According to Meep, on r2SCAN, orthorhombic La2Ir5B4 in Fmmm has a contrast of the mask's dense lines of 96.9 % and a mask's difference in best focus between two pitches of 5.6 nm.